First-principles data

| Compound | Space group | System | Functional | Result |
|---|---|---|---|---|
| Gd3NiAlS7 | P63 | at 600 K | DFT-r2SCAN | phonon frequency below which 50% of the heat is carried for a grain size of 100 nm 39 cm⁻¹; phonon frequency below which 90% of the heat is carried for a grain size of 100 nm 100 cm⁻¹ |
| TaIrSi | F-43m | at T = 300 K | DFT-r2SCAN | phonon frequency below which 50% of the heat is carried for a grain size of 100 nm 97 cm⁻¹; phonon frequency below which 90% of the heat is carried for a grain size of 100 nm 168 cm⁻¹ |
| MgInRhO4 | P4122 | at T = 600 K | DFT-r2SCAN | phonon frequency below which 50% of the heat is carried for a grain size of 100 nm 79 cm⁻¹; phonon frequency below which 90% of the heat is carried for a grain size of 100 nm 200 cm⁻¹ |
| Tm(SeO3)Cl | Pnma | at T = 600 K | DFT-r2SCAN | phonon frequency below which 50% of the heat is carried for a grain size of 100 nm 47 cm⁻¹; phonon frequency below which 90% of the heat is carried for a grain size of 100 nm 196 cm⁻¹ |
| HfO2 | Pbca | at T = 600 K | DFT-r2SCAN | phonon frequency below which 50% of the heat is carried for a grain size of 100 nm 91 cm⁻¹; phonon frequency below which 90% of the heat is carried for a grain size of 100 nm 404 cm⁻¹ |
| NdCrOSe2 | C2/m | at T = 600 K | DFT-r2SCAN | phonon frequency below which 50% of the heat is carried for a grain size of 100 nm 77 cm⁻¹; phonon frequency below which 90% of the heat is carried for a grain size of 100 nm 162 cm⁻¹ |
| KPtIO6 | P312 | at T = 300 K | DFT-r2SCAN | phonon frequency below which 50% of the heat is carried for a grain size of 100 nm 78 cm⁻¹; phonon frequency below which 90% of the heat is carried for a grain size of 100 nm 220 cm⁻¹ |
| FeSbSe | P21/c | at 600 K | DFT-r2SCAN | phonon frequency below which 50% of the heat is carried for a grain size of 100 nm 83 cm⁻¹; phonon frequency below which 90% of the heat is carried for a grain size of 100 nm 169 cm⁻¹ |
| MgSb | Pbca | at 300 K | r2SCAN+rVV10 | phonon frequency below which 50% of the heat is carried for a grain size of 100 nm 41 cm⁻¹; phonon frequency below which 90% of the heat is carried for a grain size of 100 nm 94 cm⁻¹ |
| GaCrGeO6 | P42nm | at T = 300 K | r2SCAN+U | phonon frequency below which 50% of the heat is carried for a grain size of 100 nm 132 cm⁻¹; phonon frequency below which 90% of the heat is carried for a grain size of 100 nm 279 cm⁻¹ |
| MgMn2SnO6 | R3 | at T = 600 K | r2SCAN+U | phonon frequency below which 50% of the heat is carried for a grain size of 100 nm 87 cm⁻¹; phonon frequency below which 90% of the heat is carried for a grain size of 100 nm 231 cm⁻¹ |
| SrPdIrO6 | P-31c | at T = 300 K | DFT-r2SCAN | phonon frequency below which 50% of the heat is carried for a grain size of 100 nm 72 cm⁻¹; phonon frequency below which 90% of the heat is carried for a grain size of 100 nm 197 cm⁻¹ |
| Cs2Cu2TiSe4 | P42/mcm | at 300 K | r2SCAN+rVV10 | phonon frequency below which 50% of the heat is carried for a grain size of 100 nm 44 cm⁻¹; phonon frequency below which 90% of the heat is carried for a grain size of 100 nm 95 cm⁻¹ |
| Na2SnTeO6 | P21/c | at T = 600 K | DFT-r2SCAN | phonon frequency below which 50% of the heat is carried for a grain size of 100 nm 89 cm⁻¹; phonon frequency below which 90% of the heat is carried for a grain size of 100 nm 362 cm⁻¹ |
| Sr6Te3SeS2 | C2/m | at T = 300 K | r2SCAN+rVV10 | phonon frequency below which 50% of the heat is carried for a grain size of 100 nm 58 cm⁻¹; phonon frequency below which 90% of the heat is carried for a grain size of 100 nm 108 cm⁻¹ |
| CaCrP2O7 | P-1 | at T = 300 K | r2SCAN+U | phonon frequency below which 50% of the heat is carried for a grain size of 100 nm 91 cm⁻¹; phonon frequency below which 90% of the heat is carried for a grain size of 100 nm 281 cm⁻¹ |
| Na3FeO3 | P21/c | at 300 K | r2SCAN+U | phonon frequency below which 50% of the heat is carried for a grain size of 100 nm 73 cm⁻¹; phonon frequency below which 90% of the heat is carried for a grain size of 100 nm 203 cm⁻¹ |
| K4MgBr6 | R-3c | at T = 300 K | r2SCAN+rVV10 | phonon frequency below which 50% of the heat is carried for a grain size of 100 nm 31 cm⁻¹; phonon frequency below which 90% of the heat is carried for a grain size of 100 nm 85 cm⁻¹ |
| Zn2Si2AsP3 | C2 | at T = 300 K | DFT-r2SCAN | phonon frequency below which 50% of the heat is carried for a grain size of 100 nm 77 cm⁻¹; phonon frequency below which 90% of the heat is carried for a grain size of 100 nm 186 cm⁻¹ |
| AgRhSnS4 | Imma | at T = 300 K | DFT-r2SCAN | phonon frequency below which 50% of the heat is carried for a grain size of 100 nm 56 cm⁻¹; phonon frequency below which 90% of the heat is carried for a grain size of 100 nm 201 cm⁻¹ |
| witherite (BaCO3) | Pnma | at 300 K | DFT-r2SCAN | phonon frequency below which 50% of the heat is carried for a grain size of 100 nm 60 cm⁻¹ |
| ZnGeTeO6 | P312 | at 300 K | DFT-r2SCAN | phonon frequency below which 50% of the heat is carried for a grain size of 100 nm 98 cm⁻¹; phonon frequency below which 90% of the heat is carried for a grain size of 100 nm 347 cm⁻¹ |
| half-Heusler DyPtSb | - | at T = 600 K | DFT-r2SCAN | phonon frequency below which 50% of the heat is carried for a grain size of 100 nm 65 cm⁻¹; phonon frequency below which 90% of the heat is carried for a grain size of 100 nm 139 cm⁻¹ |
| ZnMnFe4O8 | F-43m | at T = 600 K | r2SCAN+U | phonon frequency below which 50% of the heat is carried for a grain size of 100 nm 87 cm⁻¹; phonon frequency below which 90% of the heat is carried for a grain size of 100 nm 235 cm⁻¹ |